Calculated properties

Compound  Symmetry  Functional  Result
Sc₂Mn₂C₃  C2/m  r2SCAN  C11 251 GPa; C12 81.2 GPa; C13 81.3 GPa; C22 278 GPa; C23 110 GPa; C33 317 GPa
W2Mo5  C2/m  r2SCAN  C46 0.1 GPa
Hf₂AgZn₂  P4/mbm  r2SCAN  C11 193 GPa; C12 84.5 GPa; C13 106 GPa; C33 151 GPa; C44 96.9 GPa; C66 70.1 GPa
VW₃B₄  Pmm2  r2SCAN  C11 600 GPa; C12 208 GPa; C13 228 GPa; C22 566 GPa; C23 231 GPa; C33 589 GPa
ordered TiIn₀.₈Ga₀.₂  P4/mmm  r2SCAN  C11 195 GPa; C12 51.7 GPa; C13 65.6 GPa; C33 156 GPa; C44 81.1 GPa; C66 38.5 GPa
C₈H₅N₄NaO₄  P1̄  r2SCAN+rVV10  C45 0.7 GPa; C46 -4.6 GPa; C56 -1.8 GPa
ZnGa₂TeO₆  C2/c  r2SCAN  C11 187 GPa; C12 96.6 GPa; C13 85.3 GPa; C22 143 GPa; C23 61.6 GPa; C33 205 GPa
HfMnAl₂  Cmcm  r2SCAN  C11 225 GPa; C12 41.1 GPa; C13 103 GPa; C22 231 GPa; C23 70.9 GPa; C33 171 GPa
CrMn2B6  Immm  r2SCAN  C44 254 GPa; C55 190 GPa; C66 316 GPa
La2GaAl2  C2/m  r2SCAN  C11 109 GPa; C12 36.7 GPa; C13 22.0 GPa; C22 72.8 GPa; C23 40.7 GPa; C33 98.2 GPa
Pd₂TaAl  P4/mmm  r2SCAN  C11 286 GPa; C12 138 GPa; C13 171 GPa; C33 259 GPa; C44 119 GPa; C66 63.0 GPa
LaFe2As2  I4/mmm  r2SCAN  C11 153 GPa; C12 62.4 GPa; C13 65.1 GPa; C33 108 GPa; C44 33.3 GPa; C66 58.0 GPa
MnFeB₂  P2₁/m  r2SCAN  C46 -2.8 GPa
Rh3IrSn4  Pm  r2SCAN  C46 0.3 GPa
CsMnCl₃ (cesium manganese chloride)  Pm3̄m  r2SCAN+U+rVV10  C11 66.6 GPa; C12 23.3 GPa; C44 21.8 GPa
Ba₂Au₃Al₄Sn  P4̄m2  r2SCAN  C11 114 GPa; C12 32.5 GPa; C13 56.2 GPa; C33 106 GPa; C44 37.6 GPa; C66 21.0 GPa
LaRhSn₅  P4/mmm  r2SCAN  C11 117 GPa; C12 56.1 GPa; C13 51.1 GPa; C33 110 GPa; C66 39.9 GPa
TiMoMn₄  F4̄3m  r2SCAN  C11 209 GPa; C12 48.4 GPa; C44 84.0 GPa
Sc₂InB₂  Cmmm  r2SCAN  C11 309 GPa; C12 65.8 GPa; C13 54.1 GPa; C22 128 GPa; C23 92.8 GPa; C33 203 GPa
SrCo(PO₄)₂  P1̄  r2SCAN+U  C24 -22.4 GPa; C25 1.3 GPa; C26 7.3 GPa; C34 -10.1 GPa; C35 6.4 GPa; C36 -6.0 GPa
ordered HgSe₀.₅S₀.₅  P3m1  r2SCAN+rVV10  C11 73.9 GPa; C12 50.7 GPa; C13 42.9 GPa; C33 87.7 GPa; C44 9.9 GPa; C14 -1.2 GPa
W3MoTe4Se4  P3m1  r2SCAN+rVV10  C11 168 GPa; C12 34.6 GPa; C13 11.3 GPa; C33 47.0 GPa; C44 17.2 GPa; C14 0.0 GPa
CsVO₂(SeO₃)  P2₁  r2SCAN  C44 17.8 GPa; C55 13.1 GPa; C66 11.7 GPa; C15 3.7 GPa; C25 -2.1 GPa; C35 1.4 GPa
Ag₂MnGeTe₄  Pmn2₁  r2SCAN+rVV10  C11 62.2 GPa; C12 35.0 GPa; C13 30.2 GPa; C22 61.9 GPa; C23 34.6 GPa; C33 76.2 GPa
PtAu₂Sn₈  C2/m  r2SCAN  C44 34.7 GPa; C55 28.9 GPa; C66 17.1 GPa; C15 -20.4 GPa; C25 8.8 GPa; C35 3.2 GPa
Mg₂NiIr₃Sn₄  P4̄m2  r2SCAN  C11 124 GPa; C12 100 GPa; C13 105 GPa; C33 206 GPa; C44 9.1 GPa; C66 33.9 GPa
orthorhombic Li₃CrF₆  -  r2SCAN+U  C44 41.0 GPa; C55 28.9 GPa; C66 32.4 GPa
MgGa2O4  Cm  r2SCAN  C46 31.5 GPa
GaSeS  P1  r2SCAN+rVV10  C44 28.2 GPa; C55 19.2 GPa; C66 15.1 GPa; C14 -6.1 GPa; C15 -4.8 GPa; C16 -2.2 GPa
Ba₈AuN₂  C2/m  r2SCAN+rVV10  C11 11.8 GPa; C12 7.6 GPa; C13 5.8 GPa; C22 9.4 GPa; C23 6.1 GPa; C33 13.2 GPa
Fe3Rh4Ge  P4/mmm  r2SCAN  C11 311 GPa; C12 144 GPa; C13 196 GPa; C33 276 GPa; C44 119 GPa; C66 118 GPa
beta-lithium sodium sulfate  P31c  r2SCAN  C11 67.9 GPa; C12 24.9 GPa; C13 30.2 GPa; C33 104 GPa; C44 28.1 GPa; C15 -1.8 GPa